DFT results

At the r2SCAN level, Sm3FeGaS7 in P63 shows a mean-field transition temperature T<sub>MF</sub> without 4f moments of 290 K, a Curie-Weiss temperature Θ<sub>CW</sub> (4f moments not included) of -296 K, a spin wave (SW) bandwidth W<sub>SW</sub> of 38 meV and a highest magnon speed of 18 km s⁻¹.